[r²SCAN+U+rVV10] Cu5MgCl12 (C2/m): calculated band gap = 1.42 eV
[r²SCAN] Ti5Al (Cmmm): N(E) within ~0.4 eV of EF = 1.179 states/eV per atom
[r²SCAN] BaSrIn2Sn2 (P63/mmc): shear modulus = 22.3 GPa, Young's modulus of elasticity = 55.2 GPa, Poisson ratio = 0.24, density = 5.72 g/cm^3, bulk modulus = 32.7 GPa, universal elastic anisotropy (AU) = 1.1
[r²SCAN with HSE06 band edges] Y4C7 (P21/c), nitrogen at the carbon position, site at 0 0 0, multiplicity 2, Wyckoff letter a (remark: Its formation energy is below zero at every Fermi level, so either the crystal takes up this defect in bulk, or a competing phase that would limit it isn't listed): (+/0) level relative to the valence band maximum = 0.30 eV, (+/0) level's depth below the conduction band minimum = 0.00 eV
[r²SCAN] Gd3BiO3 (C2/m), Bi 4f level, reference: bismuth, in space group 166: binding energy below the valence band edge = 156.46 eV, ΔBE = -0.54 eV, initial-state contribution to the binding energy shift = -0.71 eV, screening correction to the initial-state core-level shift = 0.16 eV
[r²SCAN+rVV10] NdSmBr5 (P21/m): atomic volume = 30.1 Å³/atom
[r²SCAN+U] RaSrCo2O6 (Amm2): atomic volume = 13.1 Å³/atom
[r²SCAN] PbCr5S8 (C2/m): atomic volume = 18.8 Å³/atom